ScFe2GaC (space group Cmcm) by r²SCAN -> principal EFG component Vzz at the Ga site -7.82 ×10²¹ V/m², (Vxx − Vyy)/Vzz at the Ga site 0.36, absolute value of eQV_zz/h at the gallium nucleus 32.3 MHz, highest ν_NQR(Ga) 16.5 MHz, principal EFG component Vzz at the C site -2.66 ×10²¹ V/m², (Vxx − Vyy)/Vzz at the C site 0.09
Ba₃Sc₂F₁₂ (space group No. 127) by HSE06 -> calculated electronic band gap 8.6 eV
Bi3ScS6 (space group P21/m) by r²SCAN+rVV10 -> Bader partial charge averaged over Bi sites 1.34 e, Bader partial charge averaged over Sc sites 1.88 e, Bader partial charge averaged over S sites -0.98 e
YMg14Mn (space group P-6m2) by r²SCAN -> distance between the nearest magnesium and manganese atoms 3.06 Å, first-neighbor distance r(Mg–Mg) 3.09 Å, distance between the nearest yttrium and magnesium atoms 3.22 Å
Pd₅Au₄ (space group No. 12) by r²SCAN -> elastic constant C44 68.8 GPa, elastic constant C55 30.5 GPa, elastic constant C66 70.5 GPa, elastic constant C15 25.5 GPa, elastic constant C25 2.6 GPa, elastic constant C35 -29.4 GPa
C7H3IN4 (space group P21), at 3 GPa by BEEF-vdW -> CBM effective mass 3.93 m_e
CaLaAgF6 (space group P3) by r²SCAN -> calculated Eg (nonpolar reference) 4.10 eV
BiGa₂RuO₈ (space group No. 65) by r²SCAN -> Néel temperature TN 43 K, T_ord (mean field) 67 K, paramagnetic Curie–Weiss temperature -94 K, spin-wave bandwidth 47 meV, speed of the fastest magnons 21 km/s, spin-wave velocity along the slowest direction 11 km/s
MnCo5Al4 (space group P4/mmm) by PBEsol -> current-weighted electron mean free path at 300 K 43 nm, current spin polarization (majority spin positive) -67 %
MgPaI₆ (space group No. 12) by r²SCAN+rVV10 -> energy separation between the spin-up and spin-down valence band maxima 1.17 eV, absolute difference between majority- and minority-spin CBM energies 0.53 eV
HfZrTiNi₃PdAs₄ (space group No. 6) by r²SCAN (remark: metallic, and in good metals electrons carry most of the heat) -> B/G 2.17, longitudinal speed of sound 5.24 km/s, vt 2.80 km/s, Debye velocity 3.13 km/s, Debye temperature (ΘD) 369 K, κL,min 0.95 W/m·K
RhSbTe (space group No. 29) by r²SCAN -> CBM effective mass 1.00 m_e